α-quartz GeO2 in P3121, Hf on Ge's site next to Y on Ge's site; hybrid DFT (HSE06) (remark: the host may rearrange around Hf_Ge–Y_Ge(+2); shallow levels aren't counted); highest charge state in which the defect is stable 2 e
Sc2Ba2AsP in Imma; PET-OMAD-S (machine-learned potential); cell volume per atom 32.0 Å³ per atom
CuDyAs2 in P4/nmm; DFT (r2SCAN); ε_2 at 0.5 eV excluding the intraband (Drude) term 24; ε_2 at 0.75 eV excluding the intraband (Drude) term 20; ε_2 at 1 eV excluding the intraband (Drude) term 12; ε_2 at 1.25 eV excluding the intraband (Drude) term 11; ε_2 at 1.5 eV excluding the intraband (Drude) term 11; ε_2 at 2 eV excluding the intraband (Drude) term 12
Pd8AuIn2 in C2/m; DFT (r2SCAN); elastic modulus c46 7.1 GPa
Zn2MgSr in R3m; SevenNet-l3i5 (machine-learned potential) (remark: without LO-TO splitting); highest Γ-point phonon frequency 203 cm-1
Ni2FeMo in I4/mmm; DFT (r2SCAN); J_s 0.42 T; spin polarization ratio at the Fermi level -28 %
CoIrHf6 in I4/mmm; DFT (r2SCAN); crystal density 14.36 g cm⁻³; mean nearest-neighbour distance 2.854 Å; unit cell dimension a 4.558 Å; unit-cell parameter c 14.71 Å; mean distance between the Hf site and its first-shell neighbors 3.102 Å
PbFe7 in I4/mmm; HSE03; calculated band gap 0.00 eV